{"compound": "cubic SnNi2Ag", "space_group": "Fm-3m, cubic", "method": "r2SCAN", "volume of the unit cell [Å³]": 229.9, "number of atoms in the cell": 16}
{"compound": "tetragonal CaCs2Cl4", "space_group": "I4/mmm, tetragonal", "method": "r2SCAN", "volume of the unit cell (Z = 2) [Å³]": 501.2, "volume per atom [Å³]": 35.80}
{"compound": "TaPdGa", "space_group": "F-43m", "method": "r2SCAN", "unit cell volume (Z = 4) [Å³]": 213.8, "volume per atom [Å³]": 17.82}
{"compound": "A-type La2O3", "method": "PBEsol+D3(BJ)", "unit-cell volume [Å³]": 77.71, "number of atoms in the cell": 5, "volume per atom [Å³]": 15.54}
{"compound": "tetragonal Sn3MgO4", "space_group": "P4mm, tetragonal", "method": "rev-vdW-DF2", "unit cell volume (Z = 2) [Å³]": 287.4}
{"compound": "rhombohedral Al3Pd4Zr", "space_group": "R-3m, rhombohedral", "method": "PBEsol", "unit cell volume (hexagonal axes, Z = 3) [Å³]": 367.9}
{"compound": "InBi2", "space_group": "I4/mmm", "method": "r2SCAN+rVV10", "unit cell volume [Å³]": 182.0, "number of atoms in the cell": 6, "volume per atom [Å³]": 30.33}
{"compound": "trigonal PbGe15", "space_group": "P3m1, trigonal", "method": "PBEsol", "unit-cell volume [Å³]": 382.8, "number of formula units Z": 1, "volume per atom [Å³]": 23.92}
{"compound": "wurtzite GaAs", "space_group": "P63mc", "method": "RPBE", "cell volume [Å³]": 100.2, "number of formula units Z": 2}
{"compound": "cubic perovskite ZrBaO3", "method": "revPBE", "volume of the conventional unit cell (5 atoms) [Å³]": 76.84}
{"compound": "tetragonal Hf2SrPbO6", "space_group": "P4/mmm, tetragonal", "method": "MACE-MPA-0 (machine-learned potential)", "conventional cell volume [Å³]": 142.8, "number of atoms in the cell": 10, "volume per atom [Å³]": 14.28}
{"compound": "orthorhombic Ni2BaP4", "method": "PET-OMat-S (machine-learned potential)", "remark": "doubtful", "cell volume V (14 atoms) [Å³]": 249.7}
{"compound": "CaTi2O4-type Cr2MgO4", "method": "r2SCAN+U", "conventional cell volume [Å³]": 262.4, "number of atoms in the cell": 28}
{"compound": "rhombohedral Sn4As3", "space_group": "R-3m, rhombohedral", "method": "RPBE", "unit cell volume (hexagonal axes) [Å³]": 567.4, "number of formula units Z": 3, "volume per atom [Å³]": 27.02}
{"compound": "SrGa2Te4", "space_group": "Cccm", "method": "PET-OMat-S (machine-learned potential)", "volume of the conventional unit cell (Z = 4) [Å³]": 960.9, "volume per atom [Å³]": 34.32}
{"compound": "rhombohedral Ni2TiZr", "space_group": "R-3m, rhombohedral", "method": "r2SCAN", "unit cell volume (hexagonal axes) [Å³]": 184.1, "number of formula units Z": 3}
{"compound": "monoclinic Al3InAs2Sb2", "space_group": "Cm, monoclinic", "method": "HSE06", "volume of the unit cell [Å³]": 436.4, "number of atoms in the cell": 16, "volume per atom [Å³]": 27.28}
{"compound": "Tm2ZnS4", "space_group": "Pnma", "method": "vdW-DF3-opt2", "volume of the unit cell [Å³]": 639.2, "number of formula units Z": 4}
{"compound": "monoclinic CuYSe2", "space_group": "P2/m, monoclinic", "method": "r2SCAN", "unit cell volume [Å³]": 184.9, "number of atoms in the cell": 8}
{"compound": "tetragonal SnMg2SiN4", "space_group": "I-4, tetragonal", "method": "r2SCAN", "unit cell volume [Å³]": 194.9, "number of formula units Z": 2}
{"compound": "cubic PtMgAs", "space_group": "F-43m, cubic", "method": "HSE06", "volume of the conventional unit cell [Å³]": 221.6, "number of formula units Z": 4}
{"compound": "tetragonal Cr3Ba4O10", "space_group": "I4/mmm, tetragonal", "method": "r2SCAN", "unit-cell volume (34 atoms) [Å³]": 447.8}
{"compound": "rhombohedral Zn5Cu", "space_group": "R32, rhombohedral", "method": "N12", "cell volume (hexagonal axes) [Å³]": 244.7, "number of formula units Z": 3, "volume per atom [Å³]": 13.59}
{"compound": "tetragonal InAlPt4Hf4Sb2", "space_group": "I-4, tetragonal", "method": "PET-OMat-S (machine-learned potential)", "volume of the conventional unit cell [Å³]": 507.8, "number of formula units Z": 2}
{"compound": "orthorhombic NiCoRuSi6", "space_group": "Imm2, orthorhombic", "method": "PBEsol", "unit cell volume (Z = 2) [Å³]": 240.5, "volume per atom [Å³]": 13.36}
{"compound": "tetragonal YAgS2", "space_group": "I41md, tetragonal", "method": "PBE", "cell volume [Å³]": 356.2, "number of formula units Z": 4}
{"compound": "tetragonal W3Nb", "space_group": "P4/mmm, tetragonal", "method": "r2SCAN", "unit cell volume (Z = 1) [Å³]": 65.48}
{"compound": "trigonal HfMoTiC3", "space_group": "P3m1, trigonal", "method": "r2SCAN", "unit cell volume [Å³]": 164.2, "number of formula units Z": 2}
{"compound": "orthorhombic AgMgO2", "space_group": "Cmmm, orthorhombic", "method": "MS0", "unit-cell volume [Å³]": 188.4, "number of atoms in the cell": 16}
{"compound": "monoclinic VGa2CuN4", "space_group": "Pm, monoclinic", "method": "r2SCAN", "conventional cell volume [Å³]": 955.2, "number of atoms in the cell": 80}
{"compound": "Mg3RuPd2In2Ge", "space_group": "Amm2", "method": "PBEsol", "cell volume (Z = 2) [Å³]": 312.8, "volume per atom [Å³]": 17.38}
{"compound": "tetragonal PbAuNi2", "space_group": "P4/mmm, tetragonal", "method": "r2SCAN", "volume of the unit cell [Å³]": 61.18, "number of formula units Z": 1, "volume per atom [Å³]": 15.29}